| Formula | Symmetry | Theory | Calculated bandgap [eV] |
|---|---|---|---|
| Ba3Ni2NpO9 | P-3m1, #164 | HSE | 0.0 |
| HfSn2O6 | P-31m | HSE | 4.8 |
| Cd2BeTe3 | Cc | r²SCAN+rVV10 | 1.9 |
| Ta4Pt4In3Ga | P-43m | evGW0 | 1.4 |